Computed values

compound; symmetry; method; result
NiCuAl2; R3m; MACE-MPA-0 (machine-learned potential); "unit cell volume (hexagonal axes) 162.4 Å³; number of formula units Z 3"
CdCu2Se4Sn; C2, monoclinic; DFT-r2SCAN; unit cell volume (16 atoms) 393.4 Å³
AuNbTi; P21/m, monoclinic; DFT-r2SCAN; "unit cell volume 103.6 Å³; number of atoms in the cell 6"
S4TiZr; P-4m2, tetragonal; DFT (LDA); "unit cell volume 110.2 Å³; number of formula units Z 1"
Na3O4P; Pmn21, orthorhombic; DFT-r2SCAN; "unit cell volume 216.8 Å³; number of formula units Z 2; volume per atom 13.55 Å³"
CdSe; R3m, rhombohedral; optB88-vdW; "unit cell volume (hexagonal axes) 532.4 Å³; number of formula units Z 9"
Pt2Ge; I4/mmm; DFT-r2SCAN; unit cell volume (6 atoms) 99.72 Å³
Mg3Hg; Pm-3m; DFT-r2SCAN; "unit cell volume 82.52 Å³; number of atoms in the cell 4"
AsGa2Ge2Te; P-3m1, trigonal; r²SCAN+rVV10; "unit cell volume 302.0 Å³; number of formula units Z 2"
Ba2Cu3P; Pmm2, orthorhombic; DFT-r2SCAN; "unit cell volume 143.9 Å³; number of atoms in the cell 6"
Ba2O6TiZr; P4mm, tetragonal; DFT-PBEsol; "unit cell volume 137.0 Å³; number of formula units Z 1"
MgCd3Hg2S6; P3m1; AM05; "unit cell volume 298.9 Å³; number of atoms in the cell 12"
Br8Rb6Sr; R-3, rhombohedral; r²SCAN+rVV10; "unit cell volume (hexagonal axes) 1726 Å³; number of atoms in the cell 45; volume per atom 38.36 Å³"
HK; P63/mmc, hexagonal; DFT-r2SCAN; "unit cell volume (4 atoms) 89.59 Å³; volume per atom 22.40 Å³"
C16H4Br4N4; P-1, triclinic; HSE06+D3; unit cell volume (28 atoms) 398.2 Å³
F3LiMn; P-3c1, trigonal; r²SCAN+U; "unit cell volume (30 atoms) 316.2 Å³; volume per atom 10.54 Å³"